Calculated properties

We ran r²SCAN+rVV10 on Cs₄OF₂ [Pbam] and found that its energy separation between the two highest valence bands is 0.00 eV.
When Ho2Pd2In [P4/mbm] is calculated with DFT (r2SCAN), the magnitude of e²qQ/h at the In site is 173 MHz and the highest zero-field quadrupole resonance frequency of the In nuclei is 28.8 MHz.
When Co₅NiAl₆ [Cmmm] is calculated with DFT (r2SCAN) (remark: metallic, and in good metals electrons carry most of the heat), the bulk modulus divided by modulus of rigidity is 1.47, the longitudinal sound velocity vL is 7.39 km s⁻¹, the speed of sound (transverse waves) is 4.42 km s⁻¹, the Debye sound velocity vD is 4.89 km s⁻¹, the ΘD is 645 K and the minimum lattice contribution to the thermal conductivity is 1.8 W m⁻¹ K⁻¹.
When electrons as charge carriers in Sr₂SiSe₂S₂ [P2₁/m] is calculated with r²SCAN + SOC, the maximum PF/τ at 300 K with a Seebeck coefficient of at least 100 μV/K in magnitude is 5.7 ×10¹⁰ W/(m K² s) and the maximum PF/τ at 600 K with a Seebeck coefficient of at least 100 μV/K in magnitude is 20 ×10¹⁰ W/(m K² s).
When CaTlO6I [P312] (on the lattice of BaTlO6I) is calculated with HSE06+BSE, the EB of the lowest-lying direct exciton is 0.776 eV.
When Na₄PaF₁₀ [P4/m] is calculated with DFT (r2SCAN), the heat of formation is -3.27 eV/atom.
When Y₂ScAlC [P4/mmm] is calculated with DFT (r2SCAN), the ωp is 1.05 eV, the RMS Fermi velocity is 2.76 ×10⁵ m/s, the ρ0λ product is 133 ×10⁻¹⁶ Ω m², the minimum plasma energy ħω_p is 0.83 eV, the plasma frequency along the direction where it is highest is 1.39 eV and the resistivity × MFP along the best axis is 78.6 ×10⁻¹⁶ Ω m².
When MoPt2Si3 on Ge(110) is calculated with r²SCAN with HSE06 band edges (remark: this method failed its lab check), the Schottky barrier to the conduction band is 0.70 eV and the Schottky barrier to the valence band is -0.05 eV.
When Ta3Ru4Sn [Pmmm] is calculated with DFT (r2SCAN), the L* is 79, the a* coordinate in CIELAB color space is -3, the b* coordinate in CIELAB colour space is -1 and the C* is 3.
When SrIn5Al [P4/mmm] is calculated with DFT (r2SCAN), the shear modulus is 18.3 GPa, the Young modulus is 47.9 GPa, the transverse contraction ratio is 0.31, the crystal density is 6.10 g/cm3, the K is 41.9 GPa and the universal elastic anisotropy index is 0.05.
We ran DFT (r2SCAN) on the (0001) surface of Ni2Ga [P63/mmc] (ending in Ni over NiGa) and found that its electron work function is 4.00 eV.
We ran r²SCAN+rVV10 on K2SrNpS4 [P2/m] and found that its E_hull is 26 meV per atom, its cohesive energy is 4.55 eV/atom, its crystal density is 4.01 g/cm3 and its DFT+SOC formation energy is -1.935 eV/atom.
When MgSeO₃·2H₂O [P2₁/c] is calculated with DFT (r2SCAN), the elastic constant C44 is 35.5 GPa, the elastic constant C55 is 22.5 GPa, the elastic constant C66 is 25.0 GPa, the elastic constant C15 is 5.4 GPa, the elastic constant C25 is -8.2 GPa and the elastic constant C35 is 2.5 GPa.
When CsRbTeF₄Br₂ [I4̄m2] is calculated with DFT (PBEsol), the mh* (harmonic average over directions) is 0.806 m_e, the G_Hill is 3.51 GPa, the Hill-averaged Young's modulus is 9.66 GPa, the highest Γ-point phonon frequency of the simulation cell is 469.7 cm⁻¹, the energy relative to the composition-weighted average of Rb₂TeF₄Br₂ and Cs₂TeF₄Br₂ in their I4/mmm forms is 2.083 meV per atom and the Voigt-Reuss-Hill Poisson ratio ν_VRH is 0.378.
We ran hybrid DFT (HSE06) on a random solid solution of CuGaₓB₁₋ₓSe₂ (x = 0.875) [I4̄2d] and found that its computed band-gap energy (incl. SOC) is 1.45 eV.
When C₄H₂₀B₂₀Te₄ [P1̄] is calculated with r²SCAN+rVV10, the average partial charge on carbon by Bader partitioning is -1.61 e, the average partial charge on hydrogen by Bader partitioning is -0.60 e, the average partial charge on boron by Bader partitioning is 0.84 e and the average partial charge on tellurium by Bader partitioning is 0.40 e.